First-principles data

According to r²SCAN, NaLiPbF6 (space group P-31c) has a hull distance of 22 meV atom⁻¹, a crystal binding energy relative to isolated atoms of 3.78 eV/atom, a density ρ of 4.83 g/cm^3 and a formation energy per atom including spin-orbit coupling of -2.553 eV/atom. According to r2SCAN+rVV10, amorphous In52Sn28Zn20 oxide (remark: a learned potential made the glass) has a harmonic heat capacity at 100 K of 0.172 J/(g K), a harmonic heat capacity at 150 K of 0.248 J/(g K), a harmonic heat capacity at 200 K of 0.307 J/(g K), a harmonic heat capacity at 250 K of 0.350 J/(g K), a harmonic heat capacity at 300 K of 0.381 J/(g K) and a harmonic heat capacity at 400 K of 0.419 J/(g K). According to r²SCAN, Al2Ge2O7 (space group P21/c) has a stiffness matrix element C11 of 255 GPa, a stiffness matrix element C12 of 118 GPa, a stiffness matrix element C13 of 85.1 GPa, a stiffness matrix element C22 of 208 GPa, a stiffness matrix element C23 of 69.1 GPa and a stiffness matrix element C33 of 220 GPa. According to r²SCAN, Nb5B2S2 (space group Cmce) has an EFG tensor eigenvalue Vzz for B of 0.35 ×10²¹ V/m², a η of the EFG at B of 0.46, a size of the B NMR quadrupolar coupling CQ of 0.348 MHz, a highest B NQR frequency of 0.180 MHz, an EFG tensor eigenvalue Vzz for S of 3.88 ×10²¹ V/m² and a η of the EFG at S of 0.66. According to r2SCAN+rVV10, AuSb (space group P63/mmc) has a density ρ of 11.33 g/cm^3, a ΔE vs. competing phases of 69 meV atom⁻¹, a crystal binding energy relative to isolated atoms of 3.28 eV/atom and a DOS(EF) of 0.41 per eV per atom. At the r²SCAN level, a Si vacancy defect in melt-quenched amorphous La18.18Si18.18O63.64 (mean of the individual site values) (remark: the same calculation in HSE06 failed its lab check; a learned potential made the glass) shows a (2-/3-) CTL above the VBM of 2.26 eV, a (3-/4-) CTL above the VBM of 1.55 eV and a (2-/4-) CTL above the VBM of 1.91 eV. At the r2SCAN+D4 level, La2Mg5Si3 (space group P4mm) shows a mean density of states in a window of roughly ±0.2 eV centred on EF of 0.355 states/eV per atom. According to r²SCAN, Ta2Fe3Pt (space group P63/mmc) has a Ta-5d N(EF) per eV per Ta atom of 1.26, a Fe-3d N(EF) per eV per Fe atom of 0.75 and a Pt-5d N(EF) per eV per Pt atom of 0.46. At the r2SCAN+rVV10 level, rhombohedral PdCoO2(01-12) deposited on SiC(110) (F-43m) shows a shortest nearest-neighbour distance across the interface of 1.70 Å and an interface dipole potential of -0.13 eV. At the r2SCAN+rVV10 level, F-43m AlSb(110) on F-43m ScNiSb(110) shows a work of separation W_sep of 2.05 J/m², a shortest nearest-neighbour distance across the interface of 2.60 Å and an interface dipole potential of 0.105 eV. According to r2SCAN+rVV10, BaAgZnBi2 (space group I-4m2) has a plasma energy of 3.67 eV, an rms electron group velocity at EF of 6.54 ×10⁵ m/s, a product of electrical resistivity ρ and carrier mean free path λ of 25.3 ×10⁻¹⁶ Ω m², a smallest principal plasma frequency of 3.11 eV, a ħω_p (max) of 4.59 eV and a product of bulk resistivity and mean free path (ρ0λ) along the optimal axis of 18.1 ×10⁻¹⁶ Ω m². At the r2SCAN with HSE06 band edges level, the NiSi2/Si(111) metal-semiconductor junction, with Be segregated at the interface (remark: this method failed its lab check) shows a barrier height ΦBn of 0.73 eV and a barrier height ΦBp of 0.39 eV. At the r2SCAN+rVV10 level, Sr2P2Se6 (space group P21/c) (at T = 600 K) shows an upper cut-off frequency enclosing 50% of the integrated spectral thermal conductivity κ(ω) of 30 cm-1 and an upper cut-off frequency enclosing 90% of the integrated spectral thermal conductivity κ(ω) of 79 cm-1. According to r²SCAN, MgAuAs (space group F-43m) has a density of states at the Fermi energy of 0.11 per eV per atom. According to r²SCAN, CaScIn2 (space group Fm-3m) has a Sc 3d PDOS per atom integrated over occupied states of 1.8, a barycentre of the filled part of the Sc 3d band referenced to the Fermi energy of -1.58 eV, an In 5s PDOS per atom integrated over occupied states of 1.4, a barycentre of the filled part of the In 5s band referenced to the Fermi energy of -5.70 eV, an In 5p PDOS per atom integrated over occupied states of 2.6 and a barycentre of the filled part of the In 5p band referenced to the Fermi energy of -2.15 eV. According to r2SCAN+rVV10, CsCl-type SmRh(110) deposited on tetragonal SrGa4(101) has a work of separation W_sep of 2.31 J/m², a shortest nearest-neighbour distance across the interface of 2.45 Å and a contact potential difference Φ(SmRh) − Φ(SrGa4) of -1.00 eV. According to r2SCAN+rVV10, R3m NiS(02-21) on Pnma CaSnO3(010) has a shortest nearest-neighbour distance across the interface of 1.92 Å and an interface dipole potential of 0.538 eV. According to r²SCAN, Zr2GeSiSbTe (space group P-4m2) has an elastic shear modulus of 49 GPa and a Young's modulus E of 113 GPa. At the OFR2 level, Zn2SnTe2Se2 (space group P2) shows a formation enthalpy of -0.4 eV/atom. At the phonons alone in r2SCAN, at 300 K level, BaCu2As2 (space group I4/mmm) shows a mean free path of conduction electrons at 300 K with the r2SCAN meta-GGA of 3.9 nm. According to HSE, Sr2YHfO6 (space group P21/c) has a calculated Eg (one spin channel) of 6.65 eV. At the r2SCAN+U level, cotunnite-type MnF2 shows a phonon free energy Fph(50 K) of 45 meV atom⁻¹, a phonon free energy Fph(100 K) of 43 meV atom⁻¹, a phonon free energy Fph(200 K) of 31 meV atom⁻¹, a phonon free energy Fph(298 K) of 10 meV atom⁻¹, a phonon free energy Fph(600 K) of -97 meV atom⁻¹ and a phonon free energy Fph(1000 K) of -296 meV atom⁻¹. According to r²SCAN, Hf3Ge3N8 (space group R-3m) (ε_biax = +3% in the (11-20) plane) has a minimum optical phonon frequency ω_min at the Γ point (imaginary modes negative) of -30.58 cm-1, a mean electronic dielectric constant ε∞ of 7.935 and an isotropically averaged refractive index n(λ → ∞) of 2.817. According to HSE, CrOSe (space group C2/m) has a calculated bandgap of 1.8 eV. At the r2SCAN+rVV10 level, C12H14CuN4O4 (space group P21) shows a formation enthalpy of -0.3 eV/atom. According to r²SCAN, YNi4In6 (space group I-42m) has a distance between the nearest nickel and indium atoms of 2.55 Å, a nearest-neighbour Ni–Ni distance of 2.55 Å and a distance between the nearest yttrium and nickel atoms of 3.20 Å. At the r2SCAN+U level, Li2UPuF8 (space group I-4) shows an onset of opposite-spin states below the top of the valence band of 1.51 eV and an absolute difference between majority- and minority-spin CBM energies of 1.62 eV. At the r2SCAN+rVV10 level, K2ThSeS2 (space group C2/m) shows an average Bader volume per K atom of 21.6 Å^3, an average Bader volume per Th atom of 21.7 Å^3, an average Bader volume per Se atom of 40.5 Å^3 and an average Bader volume per S atom of 36.9 Å^3. At the r2SCAN+U level, LiMn3(HSeO3)6(SeO3)2 (space group R-3) shows a me* of 1.50 m_0. At the r²SCAN level, CsNdP4O12 (space group P21/c) (remark: 4f levels left out) shows a hull distance of 0.0 meV atom⁻¹ and a density ρ of 3.83 g/cm^3. According to r2SCAN with HSE06 band edges, Ti on Al's site in berlinite (AlPO4) (space group P3121) has an emission bandwidth at 300 K for hole capture by a center of charge 0 of 0.89 eV. According to r²SCAN, a neutral Ga vacancy defect (site 1 of 2) in Ga4Al3As7 (space group R3) (calculated in a cell of 56 atoms) has a calculated maximum gap around the Fermi energy of 1.484 eV and a calculated energy of the lowest unoccupied state relative to the highest occupied state of 0.000 eV.